First-principles data

Within DFT-r2SCAN, YPdAuZn (R3m) is found to have a unit-cell volume (hexagonal axes, 12 atoms) of 232.0 Å³.
Bi$_{2}$Ge$_{2}$Se$_{5}$ (P$\bar{3}$m1) was studied in vdW-DF-cx, where its cell volume (9 atoms) equals 229.0 Å³.
Na2VBr4 (Cmmm) was studied in r2SCAN+U+rVV10, where its unit cell volume equals 383.3 Å³ and its number of formula units Z equals 2.
Within DFT-r2SCAN, Pr$_{2}$ScNbO$_{7}$ (Imma) is found to have a conventional cell volume (Z = 4) of 598.0 Å³ and a volume per atom of 13.59 Å³.
ZnHg$_{2}$TeSe$_{2}$ (Cmc2$_{1}$) was studied in SG4, where its conventional cell volume equals 681.0 Å³, its number of atoms in the cell equals 24 and its volume per atom equals 28.38 Å³.
Within revPBE, layered perovskite strontium pyroniobate (Cmc2$_{1}$) is found to have a cell volume of 645.0 Å³, a number of atoms in the cell of 44 and a volume per atom of 14.66 Å³.
FeCoPd$_{2}$ (I4/mmm) was studied in DFT-r2SCAN, where its cell volume equals 107.4 Å³, its number of atoms in the cell equals 8 and its volume per atom equals 13.43 Å³.
Within DFT-PBEsol, Ag$_{2}$HgSiSe$_{4}$ (I$\bar{4}$2m) is found to have a unit cell volume (Z = 2) of 401.7 Å³.
Within PET-OMat-S (machine-learned potential), HgMoO4 (C2/c) is found to have a conventional cell volume of 354.6 Å³ and a number of formula units Z of 4.
Tb5Se4 (R-3m) was studied in DFT-r2SCAN, where its unit-cell volume (hexagonal axes, 27 atoms) equals 687.4 Å³ and its volume per atom equals 25.46 Å³.
Within SCAN, La$_{2}$GaNiB$_{2}$N$_{2}$ (P$\bar{4}$m2) is found to have a volume of the conventional unit cell of 108.2 Å³ and a number of formula units Z of 1.
Within DFT-PBEsol, Zn$_{2}$SeTe (Pmm2) is found to have a volume of the unit cell of 300.6 Å³, a number of atoms in the cell of 12 and a volume per atom of 25.05 Å³.
Ti$_{2}$Co (I4/mmm) was studied in DFT-HSE06, where its unit cell volume (Z = 2) equals 88.76 Å³.
Within DFT-r2SCAN, RbBaF$_{6}$ (Pm$\bar{3}$) is found to have a conventional cell volume (Z = 1) of 135.2 Å³.
alpha-AuTi$_{3}$ (Pm$\bar{3}$m) was studied in MS-B86bl, where its cell volume (Z = 1) equals 66.93 Å³.
HfSnS$_{4}$ (I$\bar{4}$) was studied in DFT-r2SCAN, where its unit cell volume (12 atoms) equals 353.2 Å³ and its volume per atom equals 29.44 Å³.